DFT results

| Formula | Symmetry | Theory | Result |
|---|---|---|---|
| Y3IrPt2Zn3 | P-62m, No. 189 | r2SCAN | ⟨q_Bader⟩(Y) 1.74 e; ⟨q_Bader⟩(Ir) -1.64 e; ⟨q_Bader⟩(Pt) -1.86 e; ⟨q_Bader⟩(Zn) 0.05 e |
| Hf11Co4Al9 | Cmmm | r2SCAN | ⟨q_Bader⟩(Hf) 1.03 e; ⟨q_Bader⟩(Co) -1.95 e; ⟨q_Bader⟩(Al) -0.39 e |
| MgPdP | P-62m, No. 189 | r2SCAN | ⟨q_Bader⟩(Mg) 1.67 e; ⟨q_Bader⟩(Pd) -0.48 e; ⟨q_Bader⟩(P) -1.19 e |
| Pd3AgZn | C2/m, No. 12 | r2SCAN | ⟨q_Bader⟩(Pd) -0.22 e; ⟨q_Bader⟩(Ag) 0.11 e; ⟨q_Bader⟩(Zn) 0.53 e |
| RbYbI3 | Pnma, No. 62 | r²SCAN+rVV10 | ⟨q_Bader⟩(Rb) 0.83 e; ⟨q_Bader⟩(Yb) 1.48 e; ⟨q_Bader⟩(I) -0.77 e |
| MgNiPdSn | F-43m | r2SCAN | ⟨q_Bader⟩(Mg) 1.61 e; ⟨q_Bader⟩(Ni) -0.60 e; ⟨q_Bader⟩(Pd) -1.12 e; ⟨q_Bader⟩(Sn) 0.11 e |
| Sc2Ni3Zn2 | R-3m, No. 166 | r2SCAN | ⟨q_Bader⟩(Sc) 1.51 e; ⟨q_Bader⟩(Ni) -0.92 e; ⟨q_Bader⟩(Zn) -0.12 e |
| FrSb2Se4 | P-1, No. 2 | r²SCAN+rVV10 | ⟨q_Bader⟩(Fr) 0.80 e; ⟨q_Bader⟩(Sb) 0.96 e; ⟨q_Bader⟩(Se) -0.68 e |
| Li2AgP4O12 | P-1, No. 2 | r2SCAN | ⟨q_Bader⟩(Li) 0.92 e; ⟨q_Bader⟩(Ag) 1.12 e; ⟨q_Bader⟩(P) 3.88 e; ⟨q_Bader⟩(O) -1.54 e |
| Hf6RuIn2 | P-62m | r2SCAN | ⟨q_Bader⟩(Hf) 0.92 e; ⟨q_Bader⟩(Ru) -2.54 e; ⟨q_Bader⟩(In) -1.48 e |
| CsRbTiF6 | P312, No. 149 | r2SCAN | ⟨q_Bader⟩(Cs) 0.95 e; ⟨q_Bader⟩(Rb) 0.92 e; ⟨q_Bader⟩(Ti) 2.54 e; ⟨q_Bader⟩(F) -0.74 e |
| TlGaSb2O8 | Cmmm | r2SCAN | ⟨q_Bader⟩(Tl) 1.76 e; ⟨q_Bader⟩(Ga) 2.07 e; ⟨q_Bader⟩(Sb) 3.06 e; ⟨q_Bader⟩(O) -1.24 e |